1. tetragonal LaSc2Al [P4/mmm]: DFT-r2SCAN log moment slope with log volume 1.93, hydrostatic bulk modulus 49.1 GPa
2. orthorhombic NiCrTiS4 [Imma]: DFT-r2SCAN log moment slope with log volume 1.29, hydrostatic bulk modulus 86.2 GPa
3. orthorhombic ScMn2Al10 [Cmcm]: DFT-r2SCAN log moment slope with log volume 2.34, hydrostatic bulk modulus 92.6 GPa
4. MnCo2NiN [P4/mmm]: DFT-r2SCAN log moment slope with log volume 0.63
5. FeIrGa [P-62m]: DFT-r2SCAN log moment slope with log volume 0.52, hydrostatic bulk modulus 186 GPa
6. 6H-BaRuO3: DFT-r2SCAN log moment slope with log volume 0.06, hydrostatic bulk modulus 147 GPa
7. tetragonal Sc4FePd3 [P4/mmm]: DFT-r2SCAN log moment slope with log volume 2.01, hydrostatic bulk modulus 103 GPa
8. tetragonal Cr2MnFeAl2 [P4mm]: DFT-r2SCAN log moment slope with log volume 1.20, hydrostatic bulk modulus 96.6 GPa
9. tetragonal Ba2SrMg [P4mm]: DFT-r2SCAN log moment slope with log volume 0.20, hydrostatic bulk modulus 11.9 GPa
10. orthorhombic TaCr2Si6 [C222]: DFT-r2SCAN log moment slope with log volume 6.22, hydrostatic bulk modulus 188 GPa
11. La9YIn2 [P4/mmm]: DFT-r2SCAN log moment slope with log volume 4.00, hydrostatic bulk modulus 31.7 GPa
12. tetragonal VPd3Cu2 [P4/mmm]: DFT-r2SCAN log moment slope with log volume 1.74, hydrostatic bulk modulus 169 GPa
13. tetragonal ScHf2Co2 [P4/mbm]: DFT-r2SCAN log moment slope with log volume 2.40, hydrostatic bulk modulus 119 GPa
14. monoclinic Zr3CoIn [C2/m]: DFT-r2SCAN log moment slope with log volume 2.98, hydrostatic bulk modulus 99.1 GPa
15. triclinic Co5Ni4Ir [P1]: DFT-r2SCAN log moment slope with log volume 0.60, hydrostatic bulk modulus 230 GPa
16. hexagonal CaFe2Ni3 [P6/mmm]: DFT-r2SCAN log moment slope with log volume 0.42, hydrostatic bulk modulus 125 GPa
17. tetragonal La5AgSi2 [I4/mcm]: DFT-r2SCAN log moment slope with log volume 6.66, hydrostatic bulk modulus 41.2 GPa
18. rhombohedral CsYbS2 [R-3m]: r2SCAN+rVV10 log moment slope with log volume -0.11, hydrostatic bulk modulus 45.1 GPa
19. tetragonal VFe3Ni4 [I4/mmm]: DFT-r2SCAN log moment slope with log volume 0.87, hydrostatic bulk modulus 192 GPa
20. orthorhombic CuRhO3 [Cmmm]: DFT-r2SCAN log moment slope with log volume 2.97
21. tetragonal YbOs2Si2 [I4/mmm]: DFT-r2SCAN log moment slope with log volume -0.43, hydrostatic bulk modulus 162 GPa
22. tetragonal CrNi12Al3 [P4/mmm]: DFT-r2SCAN log moment slope with log volume 1.97, hydrostatic bulk modulus 201 GPa
23. orthorhombic Fe5Sn [Cmmm]: DFT-r2SCAN log moment slope with log volume 0.63, hydrostatic bulk modulus 146 GPa
24. Sr2MnPt3Sn4 [P-4m2]: DFT-r2SCAN log moment slope with log volume 0.38, hydrostatic bulk modulus 85.2 GPa